Formula; Symmetry; Method; Result
NiAl(110)/Li₂O(110); -; r2SCAN+rVV10; spacing 2.14 Å
Na₈HfP₄; #227; r2SCAN meta-GGA; distance to the next valence band 0.00 eV